First-principles data

crystal & space group & method & unit cell volume [Å³] & number of atoms in the cell \\
\hline
Sr$_2$MgPt$_4$Si$_3$ & P-4m2 & r²SCAN & 189.1 & 10 \\